Computed values

r2SCAN+rVV10 predicts that C18H24Au2Cl2N8P2 (P-1, no. 2) has a field gradient Vzz (P) of -5.68 ×10²¹ V/m², a field gradient's asymmetry (P) of 0.46, a field gradient Vzz (Cl) of 15.3 ×10²¹ V/m², a field gradient's asymmetry (Cl) of 0.03, a quadrupole coupling size (Cl) of 30.2 MHz and a highest NQR line (Cl) of 15.1 MHz. r2SCAN+U gives Fe4OF6 (P-1, no. 2) a field gradient Vzz (O) of -0.52 ×10²¹ V/m², a field gradient's asymmetry (O) of 0.16, a quadrupole coupling size (O) of 0.319 MHz and a highest NQR line (O) of 0.095 MHz. r2SCAN meta-GGA gives In7AgLa2 (P4mm, no. 99) a field gradient Vzz (Ag) of -0.52 ×10²¹ V/m² and a field gradient's asymmetry (Ag) of 0.00. r2SCAN meta-GGA predicts that ReFeP (Pnma) has a field gradient Vzz (Re) of -25.6 ×10²¹ V/m², a field gradient's asymmetry (Re) of 0.52, a quadrupole coupling size (Re) of 1201 MHz, a highest NQR line (Re) of 344 MHz, a field gradient Vzz (Fe) of -1.71 ×10²¹ V/m² and a field gradient's asymmetry (Fe) of 0.91. r2SCAN meta-GGA predicts that Rh2IrZn (Cm) has a field gradient Vzz (Zn) of 3.07 ×10²¹ V/m², a field gradient's asymmetry (Zn) of 0.12, a quadrupole coupling size (Zn) of 9.05 MHz and a highest NQR line (Zn) of 2.71 MHz. r2SCAN+U+rVV10 gives Cs2PbMnBr6 (P-3m1) a field gradient Vzz (Cs) of 3.49 ×10²¹ V/m², a field gradient's asymmetry (Cs) of 0.00, a quadrupole coupling size (Cs) of 0.289 MHz, a highest NQR line (Cs) of 0.062 MHz, a field gradient Vzz (Pb) of -8.04 ×10²¹ V/m² and a field gradient's asymmetry (Pb) of 0.00. r2SCAN meta-GGA gives Al11MnLa (C2/m, no. 12) a field gradient Vzz (La) of -5.71 ×10²¹ V/m², a field gradient's asymmetry (La) of 0.02, a quadrupole coupling size (La) of 28.5 MHz, a highest NQR line (La) of 6.10 MHz, a field gradient Vzz (Mn) of 0.70 ×10²¹ V/m² and a field gradient's asymmetry (Mn) of 0.15. r2SCAN meta-GGA gives GdNiIn (P-62m) a field gradient Vzz (Gd) of -2.23 ×10²¹ V/m², a field gradient's asymmetry (Gd) of 0.61, a quadrupole coupling size (Gd) of 68.6 MHz, a highest NQR line (Gd) of 36.4 MHz, a field gradient Vzz (In) of -2.30 ×10²¹ V/m² and a field gradient's asymmetry (In) of 0.17. r2SCAN meta-GGA predicts that Sc3Ru2PdSn3 (P-62m) has a field gradient Vzz (Sc) of 2.55 ×10²¹ V/m², a field gradient's asymmetry (Sc) of 0.12, a quadrupole coupling size (Sc) of 13.6 MHz, a highest NQR line (Sc) of 2.90 MHz, a field gradient Vzz (Ru) of 10.7 ×10²¹ V/m² and a field gradient's asymmetry (Ru) of 0.00. r2SCAN+rVV10 predicts that Sr2BaNa3Sb2As (Amm2, no. 38) has a field gradient Vzz (Ba) of 8.57 ×10²¹ V/m², a field gradient's asymmetry (Ba) of 0.21, a quadrupole coupling size (Ba) of 48.9 MHz, a highest NQR line (Ba) of 24.6 MHz, a field gradient Vzz (Sr) of 3.96 ×10²¹ V/m² and a field gradient's asymmetry (Sr) of 0.11. r2SCAN meta-GGA gives ZnIrFe2 (P4/mmm, no. 123) a field gradient Vzz (Fe) of -4.75 ×10²¹ V/m², a field gradient Vzz (Zn) of 2.81 ×10²¹ V/m², a field gradient's asymmetry (Zn) of 0.00, a quadrupole coupling size (Zn) of 8.30 MHz and a highest NQR line (Zn) of 2.49 MHz. r2SCAN+U predicts that Cu2TiV3P6O24 (P1, no. 1) has a field gradient Vzz (Ti) of -1.39 ×10²¹ V/m², a field gradient's asymmetry (Ti) of 0.73, a quadrupole coupling size (Ti) of 8.31 MHz and a highest NQR line (Ti) of 1.68 MHz. r2SCAN+rVV10 gives C15H10O6Zn (P2/c, no. 13) a field gradient Vzz (Zn) of -5.58 ×10²¹ V/m², a field gradient's asymmetry (Zn) of 0.50, a quadrupole coupling size (Zn) of 16.4 MHz and a highest NQR line (Zn) of 4.72 MHz. r2SCAN meta-GGA gives Zn4Cu2Hf3 (C2/m, no. 12) a field gradient Vzz (Cu) of 5.03 ×10²¹ V/m², a field gradient's asymmetry (Cu) of 0.10, a quadrupole coupling size (Cu) of 26.7 MHz and a highest NQR line (Cu) of 13.4 MHz. r2SCAN meta-GGA predicts that NbTi6Hf (Amm2, no. 38) has a field gradient Vzz (Hf) of 6.12 ×10²¹ V/m², a field gradient's asymmetry (Hf) of 0.18, a quadrupole coupling size (Hf) of 499 MHz, a highest NQR line (Hf) of 107 MHz, a field gradient Vzz (Nb) of -1.83 ×10²¹ V/m² and a field gradient's asymmetry (Nb) of 0.61. r2SCAN meta-GGA gives Pd6Mn2V (Fmmm, no. 69) a field gradient Vzz (V) of -1.40 ×10²¹ V/m², a field gradient's asymmetry (V) of 0.90, a quadrupole coupling size (V) of 1.76 MHz, a highest NQR line (V) of 0.345 MHz, a field gradient Vzz (Mn) of -1.67 ×10²¹ V/m² and a field gradient's asymmetry (Mn) of 0.15.